Computed values

triclinic Ni₄Pt₅ in P1, triclinic was studied in DFT (r2SCAN), where its ⟨V_Bader⟩(Ni) equals 10.5 Å3 and its ⟨V_Bader⟩(Pt) equals 16.0 Å3.
Within DFT (r2SCAN), rhombohedral LiOsCl₆ in R-3, rhombohedral is found to have a magnetic moment of 0.38 μ_B/atom.